Q: What does r2SCAN+rVV10 give for (C6H8N2)(C6Br2F4) (P-1)?
A: The electrons per atom (filled shells, Br 4p) is 4.9, the band centre from the valence band top (filled shells, Br 4p) is -2.32 eV, the electrons per atom (filled shells, F 2p) is 5.2 and the band centre from the valence band top (filled shells, F 2p) is -6.08 eV.

Q: What does r2SCAN+rVV10 give for WMo2Te2Se4 (P3m1)?
A: The electrons per atom (filled shells, Te 5p) is 4.0, the band centre from the valence band top (filled shells, Te 5p) is -3.18 eV, the electrons per atom (filled shells, Se 4p) is 4.2 and the band centre from the valence band top (filled shells, Se 4p) is -3.85 eV.

Task: estimate the r2SCAN+U result for BaCeI2Br2 (C2/c).
Answer: electrons per atom (filled shells, Ba 5p) 5.8, band centre from the valence band top (filled shells, Ba 5p) -15.50 eV, electrons per atom (filled shells, Ce 5d) 1.7, band centre from the valence band top (filled shells, Ce 5d) -3.80 eV, electrons per atom (filled shells, Ce 4f) 1.4 and band centre from the valence band top (filled shells, Ce 4f) -0.99 eV

Task: estimate the r2SCAN+U result for InSnMoO6 (P42nm).
Answer: electrons per atom (filled shells, In 5s) 0.5, band centre from the valence band top (filled shells, In 5s) -5.46 eV, electrons per atom (filled shells, In 5p) 0.7, band centre from the valence band top (filled shells, In 5p) -3.97 eV, electrons per atom (filled shells, Sn 5s) 0.6 and band centre from the valence band top (filled shells, Sn 5s) -6.91 eV